DFT results

Task: estimate the r2SCAN result for Sn in place of Ge or Si at the interface of NiSi0.5Ge0.5(10-1) on Si0.5Ge0.5(111) (0.94×10¹⁴ per cm²) (remark: an idealized interface; this method failed its lab check).
Answer: E(solute at interface) − E(solute in bulk Si0.5Ge0.5) -0.41 eV, E(solute at interface) − E(solute in bulk NiSi0.5Ge0.5) -0.48 eV and ΔSBH for electrons (doped − undoped) -0.02 eV

Q: What does r2SCAN give for B in place of Si at the interface of CoSi2(001) on Si(001), sevenfold (0.84×10¹⁴ per cm²) (remark: another sort of site lies lower; the contact is strongly strained; the reference site may not be converged; an idealized interface; this method failed its lab check)?
A: The energy change on moving the impurity from bulk silicon to the interface is -0.18 eV and the E(solute at interface) − E(solute in bulk CoSi2) is -1.19 eV.

Task: estimate the r2SCAN result for aluminum replacing silicon at the interface between TiN(001) and Si(001) (impurity sheet density 1.35×10¹⁴ cm⁻²) (remark: an idealized interface; this method failed its lab check).
Answer: energy change on moving the impurity from bulk silicon to the interface -1.72 eV and ΔSBH for electrons (doped − undoped) 0.14 eV

Task: estimate the r2SCAN result for nitrogen replacing silicon at the interface between NiSi2(110) and Si(110) (impurity sheet density 1.59×10¹⁴ cm⁻²) (remark: another sort of site lies lower; a lone dopant may differ; an idealized interface; this method failed its lab check).
Answer: energy change on moving the impurity from bulk silicon to the interface -1.17 eV, E(solute at interface) − E(solute in bulk NiSi2) -1.55 eV, partition energy in NiSi2 relative to Si 0.38 eV and ΔSBH for electrons (doped − undoped) 0.19 eV

Task: estimate the r2SCAN result for Si in place of Al or Ga at the interface of AlN on GaN(0001) (0.71×10¹⁴ per cm²).
Answer: E(solute at interface) − E(solute in bulk GaN) 0.31 eV and E(solute at interface) − E(solute in bulk AlN) -0.23 eV

Task: estimate the HSE06 result for F as an interstitial at the interface of PtSi(110) on Si(111) (1.3×10¹⁴ per cm²) (remark: another sort of site lies lower; a nearly equal site gives another shift; an idealized interface; the same calculation in r2SCAN failed its lab check).
Answer: energy change on moving the impurity from bulk silicon to the interface -1.68 eV, E(solute at interface) − E(solute in bulk PtSi) -2.97 eV, partition energy in PtSi relative to Si 1.29 eV and ΔSBH for electrons (doped − undoped) 0.03 eV